Compound	Symmetry	System	Functional	Remark	Result
h-zirconium ruthenium phosphide	-	-	PET-OMAD-S (machine-learned potential)	-	volume per atom 14.9 Å³ per atom
HfVGe(100) surface	#129	terminated by HfVGe over HfVGe	DFT (r2SCAN)	-	electron work function 4.02 eV
barium hexachloroplatinate (BaPtCl6)	#15	Fe_Pt center	r²SCAN+rVV10 with HSE06 band edges	-	E_ZPL (electron capture, initial charge 0) 1.73 eV; lattice reorganization energy λ (e⁻ capture, initial q = 0) 0.60 eV; mean phonon energy E_ph for capture of an electron by the 0 charge state 32 meV; classical barrier for nonradiative electron capture in the 0 charge state 0.54 eV; emission peak energy for radiative electron capture in charge state 0 1.13 eV; emission bandwidth at room temperature for electron capture by a center of charge 0 0.44 eV
Mg3RuZn8	#156	Sn_Mg center (next to 1 Mg, 3 Ru and 12 Zn), 1/9 substitution	DFT (PBEsol)	-	substitution energy 0.94 eV
Hf2TaTe6	#12	-	r²SCAN+rVV10	-	CIE 1976 lightness 60; a* 14; CIELAB yellow-blue coordinate b* 1; CIELAB chroma C* 14
Ca2ZnAl3	#8	-	DFT (r2SCAN)	-	absorption cross section per particle volume (C_abs/V) for a small sphere immersed in water, 400 to 700 nm 12 μm²/μm³; absorption cross section per particle volume (C_abs/V) for a small sphere immersed in water, 700 to 1350 nm 5.0 μm²/μm³
ScNi3Al2	#191	-	DFT (r2SCAN)	-	reflectivity (450 nm) 40 %; reflectivity (550 nm) 53 %; reflectivity (633 nm) 57 %; reflectivity (650 nm) 59 %
LiF(100)/SrS(100) stack	-	-	r²SCAN+rVV10	-	interfacial work of separation 0.386 J m⁻²; shortest film–substrate distance 2.50 Å; interface dipole potential -0.568 eV
I4/mmm MoSi2(110) on P-3m1 Mg3Sb2(0001)	-	-	r²SCAN+rVV10 with HSE06 band edges	this method failed a lab check: a barrier's change between two metals on one substrate	electron injection barrier 0.19 eV; hole injection barrier 0.33 eV
Ba2CaTaO6	C2/m	-	DFT (r2SCAN)	-	density of states within about 0.4 eV of the Fermi energy 0.867 states/eV per atom
tetragonal silicon disulfide	#122	at a temperature of 600 K	DFT (r2SCAN)	-	lattice thermal conductivity κ_L 6.6 W/(m K); κ_lat without phonon-isotope scattering 6.7 W/(m K); κ_lat (grain size 100 nm) 4.8 W/(m K); lattice contribution to the thermal diffusivity 3.8 mm²/s; constant-volume volumetric heat capacity ρc_v 1.75 MJ/(m³ K); heat-capacity-weighted anharmonic linewidth (% of frequency) 1.3
TiV4W3	P4/mmm	-	DFT (r2SCAN)	-	magnetization 0.23 T; electron spin polarisation at ε_F -18 %
Ba2CaSnSe4	#10	mobile holes (h⁺)	r²SCAN + spin-orbit coupling	-	absolute Seebeck coefficient S(T = 300 K) at doping level N = 1e+18 cm⁻³ 527 uV/K; absolute Seebeck coefficient S(T = 300 K) at doping level N = 1e+19 cm⁻³ 334 uV/K; absolute Seebeck coefficient S(T = 300 K) at doping level N = 1e+20 cm⁻³ 179 uV/K; absolute Seebeck coefficient S(T = 300 K) at doping level N = 1e+21 cm⁻³ 86 uV/K
Sr4CrTaO8	Cmmm	-	r²SCAN+U	-	rms atomic displacement of strontium per Cartesian direction at 0 K 0.040 Å; rms atomic displacement of chromium per Cartesian direction at 0 K 0.035 Å; rms atomic displacement of tantalum per Cartesian direction at 0 K 0.026 Å; rms atomic displacement of oxygen per Cartesian direction at 0 K 0.059 Å
Na2WMoO6	P21/c	-	hybrid DFT (HSE06)	-	calculated E_g^dir 0.60 eV
CH2ClI	Pna21	-	r²SCAN+rVV10	-	m*_DOS (electrons) 3.2 m_e; conduction band effective density of states N_c at room temperature 1.4e+20 cm⁻³; spacing of the two lowest CBs 0.00 eV; hole effective mass m_h* 6.9 m_e; m_dh* 9.3 m_e; effective density of states for holes at room temperature 7.1e+20 cm⁻³
La12Ni5Bi	Immm	-	DFT (r2SCAN)	-	DOS at E_F with SOC 0.91 per eV per atom
Nb5SiAs2	#140	-	r²SCAN-L	doubtful: it includes the strain energy of another functional's geometry	formation energy from the elements -0.60 eV/atom
RhCu3Al6	Pnnm	-	DFT (r2SCAN)	-	CIE 1976 lightness 82; a* -5; CIELAB yellow-blue coordinate b* 0.00; CIELAB chroma C* 5
CaSn2F6	P-1	electrons	r²SCAN + spin-orbit coupling	-	peak τ-scaled power factor σS²/τ at room temperature 8.6 ×10¹⁰ W/(m K² s); peak τ-scaled power factor σS²/τ at 600 K 22 ×10¹⁰ W/(m K² s); peak τ-scaled power factor σS²/τ at 900 K 33 ×10¹⁰ W/(m K² s)
chalcopyrite magnesium germanium arsenide	-	-	G₀W₀@r²SCAN	-	calculated E_g (G0W0, target gap for shifting the spectrum) 1.77 eV
ScRuRhGe	#216	-	DFT (r2SCAN)	-	orbital-resolved DOS at E_F for Sc 3d (eV⁻¹ per Sc atom) 0.047; orbital-resolved DOS at E_F for Ru 4d (eV⁻¹ per Ru atom) 0.20; orbital-resolved DOS at E_F for Rh 4d (eV⁻¹ per Rh atom) 0.13; orbital-resolved DOS at E_F for Ge 4s (eV⁻¹ per Ge atom) 0.001; orbital-resolved DOS at E_F for Ge 4p (eV⁻¹ per Ge atom) 0.028
BaCuInS3	Cmcm	elements: metals	DFT (r2SCAN)	-	E_form of the lowest-energy stoichiometric antisite pair 1.00 eV
Ba2HgSe2(001) surface	#129	-	r²SCAN+rVV10	-	E_surf 0.36 J m⁻²